Crystal; Space group; Functional; Remark; Result
Fe₉Al₂Ga; C2/c, no. 15; DFT (PBEsol); another spin order may be lower; net moment 17.46 μB per formula unit
TiOsP; P-62m; DFT (PBE); -; magnetic moment 0.00 μB/formula unit
Lu₂Mo₄O₁₅; P2₁/c, no. 14; r2SCAN+U; the magnetic order is undecided; net magnetic moment 0.00 μB per formula unit
Co₅Ga; P4/mmm, no. 123; r2SCAN meta-GGA; -; magnetic moment per formula unit 8.44 μB
Y3Ru4Al12; P63/mmc; r2SCAN meta-GGA; -; total magnetic moment per formula unit 0.74 μB
Nb₂Co₂In; P4/mbm, no. 127; r2SCAN meta-GGA; -; net moment per formula unit 0.00 μB
Zr₄ZnGa₃; Pmm2, no. 25; r2SCAN meta-GGA; -; total magnetic moment per formula unit 0.00 μB
braunite (Mn₇SiO₁₂); -; HSE06 hybrid DFT; -; total spin moment per formula unit 29.0 μB
La₃CuGeS₇; P6₃, no. 173; r2SCANh; -; net magnetic moment 0.00 μB/formula unit
ZrNi₄B; P6/mmm, no. 191; r2SCAN meta-GGA; -; total spin moment per formula unit 0.00 μB
CaSc2GaZrN5; P3m1; r2SCAN meta-GGA; -; total spin moment 0.00 μB per formula unit
ScGa4N5; R3m; r2SCAN meta-GGA; -; net moment 0.00 μB/formula unit
Pd₈Te; I4/mmm, no. 139; r2SCAN meta-GGA; -; net moment per formula unit 0.00 μB
melilite-type Ba₂CuGe₂O₇; -; PBEsol+U; other calculations of this phase find no net moment; magnetic moment 1.00 μB/formula unit
KNiAl2(PO4)3·2H2O; C2/c; r2SCAN+U; -; net moment per formula unit 2.0 μB
LaMn2Si2; I4/mmm; DFT (PBE); other calculations of this phase find no net moment; magnetic moment 3.59 μB per formula unit